rubidium beryllium arsenide (RbBe4As3) (P4/mmm, #123) by MACE-MPA-0+D3(BJ) (machine-learned potential) -> lowest optical phonon at the zone centre (negative if imaginary) 55.08 cm⁻¹
wurtzite AlN (P63mc), interstitial N next to interstitial N by HSE06 -> transition level above valence band (+2/+1) 2.07 eV, transition level below conduction band (+2/+1) 3.53 eV, transition level above valence band (+1/0) 2.68 eV, transition level below conduction band (+1/0) 2.92 eV, transition level above valence band (0/-1) 3.42 eV, transition level below conduction band (0/-1) 2.18 eV
diopside (calcium magnesium metasilicate), (110) surface plane, terminated by O (out of SiO2), with SiO (out of SiO2) and O beneath, from the bulk band edges by HSE06 -> surface ionization energy 9.39 eV
intermetallic Rh3Ir7 (C2/m, #12) by r2SCAN -> elastic constant (C44) 254 GPa, elastic constant (C55) 181 GPa, elastic constant (C66) 252 GPa, elastic constant (C15) 28.7 GPa, elastic constant (C25) 0.8 GPa, elastic constant (C35) -31.5 GPa
Y4CoGa (C2/c) by r2SCAN -> log moment slope with log volume 1.21, hydrostatic bulk modulus 47.5 GPa
intermetallic Pd3Cu7 (C2/m, #12) by r2SCAN -> mean Bader basin volume (Pd) 15.6 Å³, mean Bader basin volume (Cu) 11.3 Å³
BaNiSbH2 (P63/mmc) by HSE06 -> calculated band gap with spin-orbit coupling 0.00 eV
Pt-terminated PtCoO2(0001)/Pb(001) interface by r²SCAN+rVV10 (remark: this method failed its lab check) -> work of separation 3.67 J/m², work of adhesion (at most twice the metal's surface energy) 0.93 J/m², contact angle 0 degrees
Fm-3m Ca(110) on I-42m V3S(110) by r²SCAN+rVV10 -> work of separation 1.70 J/m², shortest distance across 2.71 Å, contact potential -0.712 eV
GeSb2Te4 (R3m), Te on Sb's site, site 3a at 0 0 0.57 by r²SCAN+rVV10 with HSE06 band edges (remark: further charges may be stable) -> transition level above valence band (+1/-1) 0.18 eV, transition level below conduction band (+1/-1) 0.22 eV
Nb3Ni2Si (Fd-3m) by r2SCAN -> unscreened plasma energy of free electrons 1.71 eV, lowest plasmon 20.09 eV, sunlight absorbed by an opaque piece 38 %, daylight through a 10 nm film 19 %, mean interband ε2 from 800 to 2500 nm 63
cesium thulium oxide (CsTmO2) (R-3m, #166), fixed RbTmO2 cell by HSE06 -> density of states within about 0.2 eV of the Fermi level 0.780 states/eV per atom, spin polarisation near the Fermi level -100 %, largest spin moment on one atom 1.943 μB
intermetallic Y2Ni3CuSn4 (P-4m2, #115) by r2SCAN -> colour CIELAB (L*) 71, colour CIELAB (a*) 0.00, colour CIELAB (b*) 0.00, colour CIELAB (C*) 0.00
Cr2C (Pnnm), (110) surface, ending in Cr over Cr and 2 C by r2SCAN -> tensile surface stress averaged over directions 1.5 N/m
potassium barium copper sulfide (K3BaCu7S6) (C2/m, #12) by r2SCAN -> electron mass (along a) 0.30 m_e, electron mass (along b) 0.30 m_e, electron mass (normal to the ab plane) 5.7 m_e
intermetallic Ta6W5Mo (Immm, #71) by r2SCAN -> shear modulus 73.4 GPa, Young's modulus 201 GPa, Poisson ratio 0.37, density 17.3 g/cm³, hydrostatic bulk modulus 254 GPa, universal anisotropy index 0.17
InAl3N3P (P3m1, #156) by mBEEF -> density of states within about 0.4 eV of the Fermi level 0.060 states/eV per atom
Ba6Bi2NF (Fm-3m, #225) by r²SCAN+rVV10 -> field gradient Vzz (Ba) -11.6 ×10²¹ V/m², field gradient's asymmetry (Ba) 0.00, quadrupole coupling size (Ba) 66.1 MHz, highest NQR line (Ba) 33.0 MHz, field gradient Vzz (Bi) 0.00 ×10²¹ V/m², field gradient Vzz (N) 0.00 ×10²¹ V/m²
intermetallic Mo3Al8 (C2/m, #12), temperature: 300 K by r2SCAN -> lattice thermal conductivity (a) 14 W/(m K), lattice thermal conductivity (b) 15 W/(m K), lattice thermal conductivity (c) 13 W/(m K)
K2GeSe3 (P-1, #2) by r²SCAN, from the elastic constants -> longitudinal sound speed of a polycrystal 2.76 km/s, shear sound speed of a polycrystal 1.51 km/s, Debye temperature from the elastic constants 155 K
calcium dodecahydro-closo-dodecaborate (C2/c, #15) by r2SCAN -> hole mass (at 11° from [101]) 3.8 m_e, hole mass (at 22° from the normal to the bc plane) 6.3 m_e, hole mass (along b) 8.6 m_e
sodium cerium holmium sulfide (Na4CeHo3S8) (R-3m, #166) by r²SCAN shifted to the HSE06 gap -> refractive index at 589 nm (across c) 2.15, refractive index at 589 nm (along c) 2.04
lanthanum gold oxide (LaAuO) (P4/nmm, #129), electrons in the conduction band by r²SCAN+SOC (remark: The undoped crystal's own electrons and holes change the coefficient by 10 μV/K or more up to 10¹⁹ per cm³ at 600 K and up to 10¹⁹ at 900 K, and the second set's often at heavier doping and lower temperature too. Those values hang on the gap, and on giving electrons and holes the same relaxation time. r2SCAN usually makes a gap too narrow. HSE06 gives these bands a gap of 0.34 eV) -> Seebeck coefficient at 600 K (doping 1e+18 per cm³) -306 μV/K, Seebeck coefficient at 600 K (doping 1e+19 per cm³) -384 μV/K, Seebeck coefficient at 600 K (doping 1e+20 per cm³) -199 μV/K, Seebeck coefficient at 600 K (doping 1e+21 per cm³) -37 μV/K
intermetallic Lu5Ni2Bi (I4/mcm, #140) by r2SCAN -> formation energy -0.47 eV per atom